## tetragonal Sc4Ru3Pd in I4_1/amd, tetragonal
LDA results
remark: doubtful: it includes the strain energy of another functional's geometry
energy relative to the P4/mmm order: 0.541 meV/atom